## LaBiO4 (C2/c), lanthanum vacancy, in equilibrium with the phases into which the crystal would decompose
r²SCAN with HSE06 band edges results
remark: further charges may be stable
charge-state +2 formation energy (EF at the VB maximum): 1.53 eV
charge-state +1 formation energy (EF at the VB maximum): 2.71 eV
charge-state 0 formation energy (EF at the VB maximum): 4.13 eV
charge-state -1 formation energy (EF at the VB maximum): 5.49 eV
charge-state -2 formation energy (EF at the VB maximum): 8.66 eV
charge-state -3 formation energy (EF at the VB maximum): 10.15 eV

## tetragonal PbTiO3 (P4mm), interstitial Cr, in the growth that favours it most
r²SCAN with HSE06 band edges results
remark: further charges may be stable
charge-state +6 formation energy (EF at the VB maximum): -2.53 eV
charge-state +4 formation energy (EF at the VB maximum): -2.29 eV
charge-state +3 formation energy (EF at the VB maximum): -2.04 eV
charge-state +2 formation energy (EF at the VB maximum): -1.19 eV
charge-state +1 formation energy (EF at the VB maximum): 1.71 eV

## B-Ta2O5 (C2/c), sodium interstitial defect, in the growth that favours it most
r²SCAN with HSE06 band edges results
remark: further charges may be stable
charge-state +1 formation energy (EF at the VB maximum): -2.55 eV
charge-state 0 formation energy (EF at the VB maximum): 1.93 eV

## Cu2HgSiTeS3 (Cm), Cu vacancy, in the growth that favours it most
r²SCAN with HSE06 band edges results
remark: further charges may be stable
charge-state -1 formation energy (EF at the VB maximum): 0.89 eV

## Au2O3 (Fdd2), sulfur on the oxygen site, site 16b at 0.02 0.33 0.13, in equilibrium with the phases into which the crystal would decompose
r²SCAN with HSE06 band edges results
charge-state 0 formation energy (EF at the VB maximum): 5.06 eV

## 4H-SiC, molybdenum interstitial defect, in the growth that favours it most
r²SCAN with HSE06 band edges results
charge-state +4 formation energy (EF at the VB maximum): 5.58 eV
charge-state +3 formation energy (EF at the VB maximum): 5.60 eV
charge-state +2 formation energy (EF at the VB maximum): 6.09 eV
charge-state +1 formation energy (EF at the VB maximum): 7.13 eV
charge-state 0 formation energy (EF at the VB maximum): 9.12 eV
charge-state -1 formation energy (EF at the VB maximum): 12.72 eV

## SrCa3Hf4O12 (Pm), nitrogen on the oxygen site, site 2c at 0.69 0.31 0.66, in the growth that favours it most
r²SCAN with HSE06 band edges results
remark: further charges may be stable
charge-state +3 formation energy (EF at the VB maximum): -2.68 eV
charge-state 0 formation energy (EF at the VB maximum): 2.12 eV
charge-state -1 formation energy (EF at the VB maximum): 4.38 eV

## Cd3ZnS4 (P-43m), sulfur antisite on the zinc site, in the growth that favours it most
r²SCAN with HSE06 band edges results
charge-state +3 formation energy (EF at the VB maximum): 1.46 eV
charge-state +2 formation energy (EF at the VB maximum): 1.16 eV
charge-state +1 formation energy (EF at the VB maximum): 1.36 eV
charge-state 0 formation energy (EF at the VB maximum): 2.21 eV
charge-state -1 formation energy (EF at the VB maximum): 3.92 eV
charge-state -2 formation energy (EF at the VB maximum): 6.00 eV

## In2Se3 (Cc), hydrogen interstitial defect, in the growth that favours it most
r²SCAN+rVV10 with HSE06 band edges results
remark: further charges may be stable
charge-state +1 formation energy (EF at the VB maximum): 0.06 eV
charge-state -1 formation energy (EF at the VB maximum): 2.98 eV

## AgZn2GaSe4 (I-42m), zinc vacancy, in the growth that favours it most
r²SCAN with HSE06 band edges results
charge-state +3 formation energy (EF at the VB maximum): 2.16 eV
charge-state +2 formation energy (EF at the VB maximum): 1.70 eV
charge-state +1 formation energy (EF at the VB maximum): 2.09 eV
charge-state 0 formation energy (EF at the VB maximum): 1.93 eV
charge-state -1 formation energy (EF at the VB maximum): 2.23 eV
charge-state -2 formation energy (EF at the VB maximum): 2.72 eV